First-principles data

| crystal | symmetry | system | theory | remark | result |
|---|---|---|---|---|---|
| 4H-SiC | P63mc | B on C's site next to a vacancy of C | HSE06 hybrid DFT | at or just beyond a band edge in HSE06 | (-1/-2) level relative to the valence band maximum 3.16 eV; (-1/-2) level's depth below the conduction band minimum -0.02 eV |
| Li4SrP2 | R-3m, #166 | point defect Sr(Li), on the 6c site with fractional coordinates (0, 0, 0.43) | HSE06 hybrid DFT | - | (+1/0) level relative to the valence band maximum 1.62 eV; (+1/0) level's depth below the conduction band minimum 0.03 eV |